crystal & space group & system & method & strong-absorption onset (α = 10 μm⁻¹) [eV] & 589 nm reflectivity [%] & n at 589 nm & 589 nm extinction coefficient & n at 193 nm & 193 nm extinction coefficient & measured \\
\hline
As4GeS8 & #216 & at 4.5 gigapascals & PBEsol+D3 & 1.519 & 39.13 & 4.274 & 0.520 & 1.337 & 2.377 & - \\
zinc silicon phosphide & #33 & under uniaxial strain of +1.5% in the [100] direction, other dimensions fixed & r²SCANh & 3.414 & 27.61 & 3.215 & 0.000 & 2.185 & 2.875 & unstrained ZnSiP2 (I-42d): refractive index = 3.31 (at 600 nm, in the basal plane, 300 K) \\
ordered RbTl2Ta0.5Nb0.5Se4 & #111 & - & HLE16 & 2.387 & 23.58 & 2.888 & 0.005 & 1.446 & 1.875 & - \\